| compound | space group | functional | result |
|---|---|---|---|
| triclinic MoVCrO7 | P-1 | r²SCAN+U | volume of the conventional unit cell (20 atoms) 279.4 Å³ |
| trigonal Pb4C3Ge | P3m1 | PBE | cell volume (8 atoms) 178.7 Å³ |
| orthorhombic Ga4P3Sb | Amm2 | PBE | unit cell volume 368.3 Å³; number of formula units Z 2; volume per atom 23.02 Å³ |
| hexagonal Mo3WSe8 | P-6m2 | PBE+D3(BJ) | cell volume (12 atoms) 237.2 Å³ |
| Ba3Pd4As4 | Pmmm | r²SCAN | unit cell volume 259.3 Å³; number of formula units Z 1; volume per atom 23.57 Å³ |
| rhombohedral Sr2RbCsF6 | R3 | PBE | volume of the conventional unit cell (hexagonal axes, 30 atoms) 710.1 Å³ |
| AlNi | R-3m | PBE | unit cell volume (hexagonal axes) 75.62 Å³; number of atoms in the cell 6 |
| Cu | - | PBE | volume of the unit cell (4 atoms) 47.91 Å³ |
| orthorhombic RuTe2 | - | PBE | unit-cell volume 140.6 Å³; number of atoms in the cell 6 |
| monoclinic AlGaIn2S6 | C2/c | PBEsol | unit-cell volume 899.8 Å³; number of atoms in the cell 40; volume per atom 22.49 Å³ |
| orthorhombic BiSrO2I | Cmcm | r²SCAN+rVV10 | unit-cell volume (20 atoms) 454.0 Å³ |
| monoclinic Co2CrVTa2 | C2/m | HSE06 | volume of the unit cell (12 atoms) 157.7 Å³ |
| trigonal Bi3GaAg3Sc | P3m1 | r²SCAN+rVV10 | unit cell volume 1938 Å³; number of formula units Z 10 |
| Ge | - | r²SCANh | unit cell volume 181.2 Å³; number of atoms in the cell 8 |
| rhombohedral Co3Hf | R-3m | r²SCAN | conventional cell volume (hexagonal axes) 471.2 Å³; number of formula units Z 9; volume per atom 13.09 Å³ |
| Pr4Ni3Zn | Pmm2 | r²SCAN | unit cell volume (8 atoms) 186.2 Å³; volume per atom 23.27 Å³ |